Computed values

r2SCAN run on Au1 Ga2 La1 Pt1 in P4/nmm, No. 129 finished: Fermi-level DOS including spin-orbit effects = 0.50 per eV per atom
r2SCAN run on Sr2Ag3AuIn4 in P-4m2 finished: Fermi-level DOS including spin-orbit effects = 0.44 per eV per atom
r2SCAN run on In1 Ir1 La3 in P21/m, No. 11 finished: Fermi-level DOS including spin-orbit effects = 0.80 per eV per atom
r2SCAN run on Sr2ZrIr4Ge3 in P-4m2 finished: Fermi-level DOS including spin-orbit effects = 0.48 per eV per atom
r2SCAN run on Au2 Rh2 Y5 in Cmce, No. 64 finished: Fermi-level DOS including spin-orbit effects = 0.67 per eV per atom
r2SCAN run on NiPt3Ga in Cmcm finished: Fermi-level DOS including spin-orbit effects = 0.59 per eV per atom
r2SCAN run on Au2 P4 Sr3 in C2/m, No. 12 finished: Fermi-level DOS including spin-orbit effects = 0.34 per eV per atom
r2SCAN run on Ag1 Au7 Ga2 Sb2 in I4/mmm, No. 139 finished: Fermi-level DOS including spin-orbit effects = 0.38 per eV per atom